Computed values

crystal & symmetry & method & remark & magnetic moment [μB/formula unit] \\
\hline
ZrTi3Fe2As3 & #38 & HSE & another spin order may be lower & 5.20 \\
Cs3Lu3Hf2S10 & #8 & r2SCAN+rVV10 & - & 0.00 \\
Ba3Sc2Cr2As2O5 & #139 & r²SCAN & - & 0.00 \\
Ti3O4 & Pnma & r2SCAN+U & - & 0.00 \\